DFT results

Compound & Symmetry & Theory & Energy width of the hyperbolic regime [eV] & C* (CIE L*C*h) & CIELAB L* & a* & b* (yellowness/blueness) & Smallest principal plasma frequency ħω_p [eV] \\
\hline
Hf2 Se1 & P6$_3$/mmc, hexagonal & r2SCAN+rVV10 & 0.00 & 2 & 73 & -1 & 1 & 1.55 \\
N9 Sc1 Ti9 & P$\bar{1}$, triclinic & r2SCAN & 0.00 & 11 & 83 & -1 & 11 & 2.80 \\
In4 Mg1 Ni1 & P4/mmm, tetragonal & r2SCAN+rVV10 & 0.00 & 1 & 87 & 0.00 & -1 & 5.63 \\
Ba1 In3 Pd2 & P6/mmm, hexagonal & r2SCAN & 0.00 & 11 & 80 & 3 & 10 & 5.33 \\